First-principles data

compound & space group & functional & result \\
\hline
Ho₃Au₃Sb₄ & #220 & r2SCAN & V_zz at the Sb nucleus -23.1 ×10²¹ V/m²; Sb-site field-gradient asymmetry parameter 0.00; Sb quadrupolar coupling constant C_Q (absolute value) 303 MHz; highest nuclear quadrupole resonance frequency of antimony 90.9 MHz \\
VAl₅ & #182 & r2SCAN & PDOS(E_F) of vanadium 3d orbitals per eV per atom of V 1.43; PDOS(E_F) of aluminum 3p orbitals per eV per atom of Al 0.17 \\